DFT results

Formula, Space group, Theory, Result
Ag₂CdGeS₃Te, "Cm, no. 8", MACE-MPA-0 (machine-learned potential), volume of the unit cell 414.5 Å³; number of formula units Z 2; volume per atom 25.91 Å³
InGaPSb, P3m1, r²SCAN+D3(BJ), volume of the unit cell 107.2 Å³; number of atoms in the cell 4